Crystal, Space group, Case, Method, Remark, Result, experimental value
Zn4RhTi, F-43m, -, r2SCAN, -, d ln M/d ln V 0.68; incompressibility K 143 GPa, -
1T-vanadium diselenide(0001) slab, -, terminated by Se over V, r2SCAN+rVV10, -, surface formation energy 0.19 J m-2, -
Ag2SnGeS4, Pmn21, -, r2SCAN, -, bulk modulus K 44 GPa, -
CrCa6N5, P63/mcm, -, r2SCAN, -, bulk modulus K 82 GPa, -
Fe3LaO4, Pm-3n, -, PBEsol, doubtful, volume 11.0 Å^3/atom, -
Ba4Te2I3, Immm, -, r2SCAN, -, magnetic moment per atom 0.00 μB/atom, -
AlAs(110) with a Co3O4(110) overlayer, -, -, r2SCAN+rVV10 with HSE06 band edges, -, valence band offset (Co3O4 relative to AlAs) -1.43 eV; conduction band offset (Co3O4 relative to AlAs) -0.21 eV, -
rocksalt rubidium bromide, Fm-3m, on the r2SCAN+rVV10 structure, r2SCANh, -, calculated bandgap 5.60 eV, band gap 7.2 eV (NaCl structure)
Sr4LaSbTe2Se2, R3m, -, r2SCAN+rVV10, -, calculated bandgap 1.06 eV, -
Ti2AlN, R-3m, "(10-14) surface, ending in Ti over AlN", r2SCAN, -, isotropic surface stress f (tensile positive) 2.6 N/m, -
defect wurtzite C2HN3, -, at 300 K, r2SCAN, -, lattice thermal conductivity κ_L 170 W/mK; lattice thermal conductivity κ_pure of isotopically pure material 170 W/mK; thermal diffusivity of the lattice 74 mm²/s; heat capacity at constant volume (C_v) 2.32 MJ/(m³ K), -
wurtzite beryllium sulfide, -, -, HSEsol, -, calculated bandgap 4.42 eV, BeS (F-43m): band gap 5.5 eV